DFT results

compound	symmetry	functional	intermediate-to-maximum principal plasma frequency ratio
ordered PdIn₀.₅Al₀.₅	Fm3̄m	r2SCAN meta-GGA	1